Calculated properties

HSE06 run on Cu2Al2Te3S in C2 finished: cell volume V = 402.1 Å³, number of atoms in the cell = 16
HSE06 run on Ti2Cd intermetallic in P63/mmc finished: cell volume V = 110.7 Å³, number of atoms in the cell = 6
PBE run on palladium boride (Pd5B) in I4/mmm finished: cell volume V (Z = 2) = 171.4 Å³
r²SCAN run on BaSnBi2 in Cmcm finished: cell volume V = 564.8 Å³, number of atoms in the cell = 16
vdW-DF-C09 run on lead tungsten sulfide (PbWS4) in P1 finished: cell volume V (6 atoms) = 126.0 Å³, volume per atom = 21.00 Å³
r2SCAN+rVV10 run on rubidium lithium uranium sulfide (Rb2LiU2S6) in C2/m finished: cell volume V = 632.9 Å³, number of formula units Z = 2
r²SCAN run on LuGG garnet finished: cell volume V = 1803 Å³, number of atoms in the cell = 160, volume per atom = 11.27 Å³
r²SCAN run on Cs2InSbBr6 in Fm-3m finished: cell volume V = 1591 Å³, number of atoms in the cell = 40
r²SCAN run on CsAlF4·2H2O in C2/c finished: cell volume V (48 atoms) = 563.5 Å³
HISS run on indium bismuth sulfide (In2BiS) in Fddd finished: cell volume V (Z = 8) = 836.9 Å³
r²SCAN run on anatase hafnium dioxide finished: cell volume V = 168.1 Å³, number of atoms in the cell = 12, volume per atom = 14.01 Å³
r2SCAN+rVV10 run on CrSiSe3 in R-3 finished: cell volume V (hexagonal axes) = 660.3 Å³, number of formula units Z = 6
r²SCAN run on Co4NiRu intermetallic in P-6 finished: cell volume V = 67.74 Å³, number of atoms in the cell = 6
PBE run on indium scandium aluminum nitride (In2ScAlN4) in Cm finished: cell volume V = 227.7 Å³, number of formula units Z = 2
r2SCAN+rVV10 run on Y4GeTe3 in Cmmm finished: cell volume V = 451.4 Å³, number of formula units Z = 2
r2SCAN+rVV10 run on skutterudite Sn3Ir2Te3 finished: cell volume V (hexagonal axes, Z = 12) = 2465 Å³